compound	space group	functional	unscreened plasma energy of free electrons [eV]	least unscreened plasma energy over polarisations [eV]	lowest plasmon [eV]	sunlight absorbed by an opaque piece [%]	daylight through a 10 nm film [%]	width of hyperbolic range [eV]
monoclinic Ge2 S1 Se1 Y4	No. 10	r2SCAN meta-GGA	2.04	1.84	15.82	62	44	0.00